| Formula | Space group | Method | Remark | Result |
|---|---|---|---|---|
| TaBO4 | I41/amd | r2SCAN | - | unit cell volume (Z = 4) 212.2 Å³ |
| RbBrF | I4/mmm, No. 139 | HSE06 | - | unit cell volume (Z = 4) 331.2 Å³; volume per atom 27.60 Å³ |
| C12H10Cl2ZnN2O4 | P-1 | PET-MAD-S 1.6+D3(BJ) (machine-learned potential) | - | unit cell volume 320.0 Å³; number of atoms in the cell 31 |
| holmium digallide | P6/mmm, No. 191 | HSE06 | - | unit cell volume (Z = 1) 61.95 Å³; volume per atom 20.65 Å³ |
| InGa₂AlAs₄ | Pmn2₁, No. 31 | r2SCAN+rVV10 | - | unit cell volume (16 atoms) 381.4 Å³; volume per atom 23.84 Å³ |
| Mn₂CoPb | F4̄3m, No. 216 | PET-OMat-S (machine-learned potential) | - | unit cell volume (Z = 4) 242.3 Å³ |
| Ti₂CoAl₂ | I4mm, No. 107 | MACE-MPA-0 (machine-learned potential) | - | unit cell volume 147.5 Å³; number of formula units Z 2; volume per atom 14.75 Å³ |
| Pd₄Au₃In | P4/mmm, No. 123 | r2SCAN | - | unit cell volume 131.4 Å³; number of formula units Z 1; volume per atom 16.42 Å³ |
| Ti₅N₄ | I4/m, No. 87 | r2SCAN | - | unit cell volume (Z = 2) 188.8 Å³ |
| MgIn₂ZnF₆ | Fm3̄m, No. 225 | LDA | - | unit cell volume (40 atoms) 526.9 Å³ |
| MnFe | P4/mmm, No. 123 | LDA | doubtful | unit cell volume (2 atoms) 19.71 Å³ |
| half-Heusler hafnium nickel stannide | F4̄3m, No. 216 | r2SCAN | - | unit cell volume 224.4 Å³; number of atoms in the cell 12 |
| CsTlO₂ | R3̄m, No. 166 | r2SCAN | - | unit cell volume (hexagonal axes, Z = 3) 219.7 Å³ |
| Sn₂PbSSeTe | I4mm, No. 107 | GAM | - | unit cell volume 399.3 Å³; number of atoms in the cell 12 |
| NaSr₃RuO₆ | R3̄c, No. 167 | r2SCAN | - | unit cell volume (hexagonal axes) 924.7 Å³; number of formula units Z 6; volume per atom 14.01 Å³ |
| Cs2LiAlF6 | P-3m1 | r2SCAN+D3(BJ) | - | unit cell volume 161.9 Å³; number of formula units Z 1; volume per atom 16.19 Å³ |
| TaNbInB | P3̄m1, No. 164 | PBEsol | - | unit cell volume 128.4 Å³; number of formula units Z 2 |
| L12 Pt₃Al | - | r2SCAN+SOC | - | unit cell volume 58.73 Å³; number of atoms in the cell 4; volume per atom 14.68 Å³ |
| Pb₅SnZnSe₇ | R3m, No. 160 | GFN1-xTB (tight binding) | - | unit cell volume (hexagonal axes, Z = 3) 1048 Å³; volume per atom 24.95 Å³ |
| ScFeGa₅ | P4/mmm, No. 123 | HSE06 | - | unit cell volume 111.5 Å³; number of atoms in the cell 7 |
| Sc3Zr | P4/mmm | r2SCAN | - | unit cell volume 97.82 Å³; number of atoms in the cell 4 |
| tetragonal WSi2 | I4/mmm | MS2 | - | unit cell volume (6 atoms) 80.04 Å³ |
| ZrTaNi₂Au₂Al₂ | P3m1, No. 156 | MS-PBEl | - | unit cell volume (Z = 1) 127.0 Å³ |
| HfSnSe₄ | P3̄m1, No. 164 | optB88-vdW | - | unit cell volume (6 atoms) 158.9 Å³; volume per atom 26.49 Å³ |